Fe4Co5 (I4/mmm) was studied in r2SCAN meta-GGA, where its unscreened plasma energy of free electrons equals 6.94 eV, its least unscreened plasma energy over polarisations equals 6.83 eV, its sunlight absorbed by an opaque piece equals 35 %, its daylight through a 10 nm film equals 27 % and its mean interband ε2 from 800 to 2500 nm equals 19.
Within r2SCAN meta-GGA, Hf2NiSi2 (C2/m) is found to have a unscreened plasma energy of free electrons of 3.05 eV, a least unscreened plasma energy over polarisations of 2.75 eV, a lowest plasmon of 19.32 eV, a sunlight absorbed by an opaque piece of 48 %, a daylight through a 10 nm film of 24 % and a width of hyperbolic range of 0.00 eV.
Within r2SCAN meta-GGA, Ca1 Mg2 Rh2 (P4/mbm) is found to have a unscreened plasma energy of free electrons of 4.25 eV, a least unscreened plasma energy over polarisations of 3.69 eV, a lowest plasmon of 10.03 eV, a plasmonic quality −ε1/ε2 at 633 nm of 0.34, a sunlight absorbed by an opaque piece of 39 % and a daylight through a 10 nm film of 34 %.
Co1 Ir2 Ti1 (P4/mmm) was studied in r2SCAN meta-GGA, where its unscreened plasma energy of free electrons equals 4.68 eV, its least unscreened plasma energy over polarisations equals 4.57 eV, its sunlight absorbed by an opaque piece equals 37 %, its daylight through a 10 nm film equals 12 %, its width of hyperbolic range equals 0.00 eV and its mean interband ε2 from 800 to 2500 nm equals 46.
Within r2SCAN meta-GGA, Ag3 Pt2 Sc4 (P3̄m1) is found to have a unscreened plasma energy of free electrons of 3.36 eV, a least unscreened plasma energy over polarisations of 2.57 eV, a lowest plasmon of 11.79 eV, a plasmonic quality −ε1/ε2 at 633 nm of 0.73, a sunlight absorbed by an opaque piece of 39 % and a daylight through a 10 nm film of 45 %.
Nb3Ag2 (I4/mmm) was studied in r2SCAN meta-GGA, where its unscreened plasma energy of free electrons equals 4.60 eV, its least unscreened plasma energy over polarisations equals 4.29 eV, its lowest plasmon equals 11.89 eV, its sunlight absorbed by an opaque piece equals 39 %, its daylight through a 10 nm film equals 16 % and its width of hyperbolic range equals 0.00 eV.
Within r2SCAN meta-GGA, Co1 Fe1 Pt1 Ta1 (Pmmm) is found to have a unscreened plasma energy of free electrons of 4.00 eV, a lowest plasmon of 15.53 eV, a sunlight absorbed by an opaque piece of 42 %, a daylight through a 10 nm film of 10 %, a width of hyperbolic range of 0.00 eV and a mean interband ε2 from 800 to 2500 nm of 22.
Within r2SCAN meta-GGA, B3 Hf1 Ta1 (Cmcm) is found to have a unscreened plasma energy of free electrons of 4.27 eV, a least unscreened plasma energy over polarisations of 3.95 eV, a lowest plasmon of 22.87 eV, a sunlight absorbed by an opaque piece of 44 %, a daylight through a 10 nm film of 23 % and a width of hyperbolic range of 0.00 eV.
Ag4 In4 Mg5 (I4/m) was studied in r2SCAN meta-GGA, where its unscreened plasma energy of free electrons equals 6.18 eV, its least unscreened plasma energy over polarisations equals 5.72 eV, its lowest plasmon equals 10.46 eV, its plasmonic quality −ε1/ε2 at 633 nm equals 1.6, its sunlight absorbed by an opaque piece equals 17 % and its daylight through a 10 nm film equals 18 %.
Within r2SCAN meta-GGA, Ba1 Ga2 Mg1 Rh1 (P4/mmm) is found to have a unscreened plasma energy of free electrons of 2.88 eV, a least unscreened plasma energy over polarisations of 2.66 eV, a lowest plasmon of 11.99 eV, a sunlight absorbed by an opaque piece of 55 %, a daylight through a 10 nm film of 27 % and a width of hyperbolic range of 0.00 eV.
Within r2SCAN meta-GGA, Y2Fe3Co (R-3m) is found to have a unscreened plasma energy of free electrons of 3.00 eV, a lowest plasmon of 8.32 eV, a plasmonic quality −ε1/ε2 at 633 nm of 0.20, a sunlight absorbed by an opaque piece of 41 %, a daylight through a 10 nm film of 23 % and a width of hyperbolic range of 0.00 eV.
Cu2 Mg1 Sr1 Zn2 (P3̄m1) was studied in r2SCAN meta-GGA, where its unscreened plasma energy of free electrons equals 6.03 eV, its least unscreened plasma energy over polarisations equals 3.43 eV, its lowest plasmon equals 10.73 eV, its plasmonic quality −ε1/ε2 at 633 nm equals 0.79, its sunlight absorbed by an opaque piece equals 29 % and its daylight through a 10 nm film equals 33 %.
Within r2SCAN meta-GGA, beta-AuCd is found to have a unscreened plasma energy of free electrons of 9.15 eV, a plasmonic quality −ε1/ε2 at 633 nm of 1.0, a sunlight absorbed by an opaque piece of 16 %, a daylight through a 10 nm film of 20 % and a mean interband ε2 from 800 to 2500 nm of 15.
Hf3Zr3PtBi2 (P-62m) was studied in r2SCAN meta-GGA, where its unscreened plasma energy of free electrons equals 3.26 eV, its least unscreened plasma energy over polarisations equals 1.55 eV, its lowest plasmon equals 16.98 eV, its sunlight absorbed by an opaque piece equals 45 %, its daylight through a 10 nm film equals 23 % and its width of hyperbolic range equals 0.06 eV.
Within r2SCAN meta-GGA, Ga1 Nb9 Pt4 (I4/mcm) is found to have a unscreened plasma energy of free electrons of 2.09 eV, a least unscreened plasma energy over polarisations of 1.83 eV, a lowest plasmon of 15.77 eV, a plasmonic quality −ε1/ε2 at 633 nm of 0.13, a sunlight absorbed by an opaque piece of 36 % and a daylight through a 10 nm film of 15 %.
Within r2SCAN meta-GGA, La1 Mg2 Sr1 (Fm3̄m) is found to have a unscreened plasma energy of free electrons of 3.44 eV, a lowest plasmon of 9.69 eV, a plasmonic quality −ε1/ε2 at 633 nm of 0.44, a sunlight absorbed by an opaque piece of 41 %, a daylight through a 10 nm film of 39 % and a mean interband ε2 from 800 to 2500 nm of 29.